r2SCAN+rVV10 run on Sb2Te2S (R-3m) (remark: without LO-TO splitting) finished: highest phonon wavenumber at q = 0 (without LO–TO splitting) = 208 cm^-1
r²SCAN run on EuF3 (P-3m1) finished: effective mass of electrons in the (001) plane = 10 m0, conduction-band effective mass along c = 5.7 m0